First-principles data

hcp Cd by GGA-PBE -> conventional cell volume 45.95 Å³, number of atoms in the cell 2
PrB6 [Pm-3m] by HSE06+D3 -> conventional cell volume (7 atoms) 68.67 Å³